DFT results

beta-Ga2Se3 (Cc) by r2SCAN+rVV10 => magnetic moment 0.00 μB per formula unit